First-principles data

Ca$_{2}$Pd$_{3}$Ga (space group R$\bar{3}$m, rhombohedral) was studied in DFT (PBEsol), where its DOS within ~0.4 eV of E$_{F}$ equals 0.382 states/eV per atom, its Hill-averaged shear modulus G$_{H}$ equals 39.27 GPa, its E$_{VRH}$ equals 104.0 GPa, its elastic constant C$_{11}$ equals 169.2 GPa, its elastic constant C$_{12}$ equals 58.83 GPa and its elastic constant C$_{13}$ equals 63.55 GPa. D022 VPt$_{3}$ (ferromagnetic) was studied in DFT-LDA, where its DOS within ~0.4 eV of E$_{F}$ equals 0.970 states/eV per atom, its spin polarization near the Fermi level equals 5.49 % and its largest atomic spin magnetic moment equals 0.173 Bohr magnetons. In experiments on VPt3 (phase not stated), the ordered moment is 1 μB (for V, 1.7 K, atomically ordered). Pb$_{3}$CdSn$_{2}$Te$_{6}$ (space group Amm2, orthorhombic) was studied in MS-PBEl, where its DOS within ~0.4 eV of E$_{F}$ equals 0.139 states/eV per atom. Ge substituting for Sb (site 2 of 3) in Ba2Rh3PdSb4 (space group C222) (1 in 12) was studied in HSE12s, where its DOS within ~0.4 eV of E$_{F}$ equals 0.458 states/eV per atom.